Computed values

Formula  Symmetry  System  Theory  Remark  Result  measured
(10-1)-oriented double perovskite Sr2ScNbO6 surface  P21/c, #14  top layer O, then O and O, from the bulk band edges  r2SCAN  -  surface ionization potential (IP) 6.47 eV  -
YPt8Sb2  C2/m, #12  -  r2SCAN  -  average atomic basin volume of yttrium from Bader analysis 15.1 Å^3; average atomic basin volume of platinum from Bader analysis 19.2 Å^3; average atomic basin volume of antimony from Bader analysis 16.5 Å^3  -
TiIrRhIn  I-4m2  Mg substituting for In, 1 in 8  LDA  doubtful: it includes the strain energy of another functional's geometry  ΔE_sub -0.23 eV  -
Ca2OsH6  Fm-3m, #225  -  r2SCAN  -  ratio of bulk to shear moduli (K/G) 1.41; longitudinal sound velocity 5.02 km/s; shear wave velocity 3.03 km/s; mean sound velocity v_m 3.35 km/s; Debye temp. 457 K; lower limit of lattice thermal conductivity 1.3 W/m·K  -
La2Pt5Ga4  Fmmm, #69  -  r2SCAN  -  electric field gradient V_zz at La -6.30 ×10²¹ V/m²; size of the La NMR quadrupolar coupling C_Q 31.4 MHz; highest-frequency La NQR line 6.71 MHz; electric field gradient V_zz at Ga -9.14 ×10²¹ V/m²; Ga quadrupolar asymmetry parameter η_Q 0.42  -
CaHfSiO5  C2/c, #15  vacant oxygen site, Wyckoff 4e, fractional coordinates (0, 0.09, 0.25), defect formation energy minimized over allowed chemical potentials  r²SCAN with HSE06 band edges  further charges may be stable  energy of formation for net charge +2 with the electron chemical potential at the VBM -6.50 eV; energy of formation for net charge +1 with the electron chemical potential at the VBM -2.48 eV; energy of formation for net charge 0 with the electron chemical potential at the VBM 2.66 eV; energy of formation for net charge -1 with the electron chemical potential at the VBM 8.70 eV; energy of formation for net charge -2 with the electron chemical potential at the VBM 14.83 eV  -
Ba2PmPaAs4  P2/m, #10  -  r²SCAN+rVV10  -  electron DOS mass m_de 0.48 m₀; N_C (300 K) 8.5e+18 cm⁻³; energy separation between the two lowest conduction bands 0.05 eV; effective hole mass 0.36 m₀; effective hole mass for density of states calculations 0.40 m₀; effective density of states in the valence band at room temperature 6.3e+18 cm⁻³  -
ScTiTa2C4  P2/m, #10  -  r2SCAN  -  electric field gradient V_zz at Sc 0.35 ×10²¹ V/m²; Sc quadrupolar asymmetry parameter η_Q 0.66; size of the Sc NMR quadrupolar coupling C_Q 1.87 MHz; highest-frequency Sc NQR line 0.382 MHz; electric field gradient V_zz at Ti 0.89 ×10²¹ V/m²; Ti quadrupolar asymmetry parameter η_Q 0.97  -
(001)-oriented Ag2Ga2Te3S surface  C2, #5  top layer Te, then Ga, from the bulk band edges  HSE06  -  surface ionization potential (IP) 5.66 eV  -
LaFeO3 (lanthanum orthoferrite)  P4mm, #99  -  r²SCAN+U  -  energy above the hull (EAH) 69 meV atom⁻¹; crystal density 6.65 g cm⁻³  LaFeO3 (perovskite, Pnma): density = 6.631 g/cm³ (from unit-cell volume)
CsCl-type TiTc  -  -  r2SCAN  -  L* (CIELAB colour) 75; redness (a*) 1; b* -5; CIELAB chroma C* 5  -
YAuIn3  I4mm, #107  -  r2SCAN  -  average atomic basin volume of yttrium from Bader analysis 19.0 Å^3; average atomic basin volume of gold from Bader analysis 28.5 Å^3; average atomic basin volume of indium from Bader analysis 24.7 Å^3  -
LaCuOTe  P4/nmm  -  r2SCAN  -  electron Fröhlich coupling constant 1.11; electron polaron stabilization energy 39 meV; electron-polaron mass m_pol 0.57 m₀; hole Fröhlich coupling constant 1.32; E_bind of the hole polaron 47 meV; polaron effective mass m_p* (holes) 0.79 m₀  -
CaBi2Ta2O9 (calcium bismuth tantalate)  Cmc21, #36  bismuth-on-tantalum antisite defect  HSE06  -  (2-/0) charge transition level above the VBM 2.18 eV; (2-/0) charge transition level below the CBM 2.07 eV  -
CsKAuSb  P21/m, #11  -  r²SCAN+rVV10  -  energy above the hull (EAH) 0.0 meV atom⁻¹; cohesive energy (E_coh) 2.69 eV atom⁻¹; crystal density 5.56 g cm⁻³; formation energy with SOC -0.601 eV atom⁻¹  -
ZnHfO3  R3c  -  MACE-MPA-0 (machine-learned potential)  doubtful  bulk modulus B_0 187 GPa  -